First-principles data

Within r2SCAN meta-GGA, orthorhombic Rh3SnBi2 [No. 63] is found to have a unit cell volume of 487.9 Å³ and a number of atoms in the cell of 24.
CdZnSe2 [R3m] was studied in DFT (PBEsol), where its unit cell volume (hexagonal axes) equals 303.2 Å³ and its number of formula units Z equals 3.
Ca4ScGaAl2O10 [P21/c] was studied in HSE06 hybrid DFT, where its unit cell volume equals 440.6 Å³, its number of formula units Z equals 2 and its volume per atom equals 12.24 Å³.
Within r2SCAN+rVV10, tetragonal ReOsGaGe2 [No. 107] is found to have a unit cell volume (Z = 2) of 142.4 Å³ and a volume per atom of 14.24 Å³.
LiSnP [R-3m] was studied in mBEEF, where its unit cell volume (hexagonal axes, Z = 6) equals 364.2 Å³.
Within rVV10, rhombohedral InSbTe3 [No. 160] is found to have a unit cell volume (hexagonal axes, Z = 3) of 500.0 Å³.
monoclinic Ca2HfSnPN3 [No. 6] was studied in DFT (PBEsol), where its unit cell volume (8 atoms) equals 123.3 Å³.
Na3Nb4O8 [P-6m2] was studied in r2SCAN meta-GGA, where its unit cell volume equals 532.8 Å³, its number of atoms in the cell equals 45 and its volume per atom equals 11.84 Å³.
Within HSE06+D3(BJ), trigonal HfPtS3Te [No. 156] is found to have a unit cell volume (Z = 1) of 128.2 Å³ and a volume per atom of 21.36 Å³.
cubic PtAs2 [No. 205] was studied in LAK, where its unit cell volume equals 225.1 Å³ and its number of atoms in the cell equals 12.
rhombohedral Cu3Pb [No. 166] was studied in r2SCAN meta-GGA, where its unit cell volume (hexagonal axes) equals 556.8 Å³ and its number of formula units Z equals 9.
Within HSE06 hybrid DFT, monoclinic Ca3La3AsP2S3 [No. 8] is found to have a unit cell volume of 628.2 Å³ and a number of formula units Z of 2.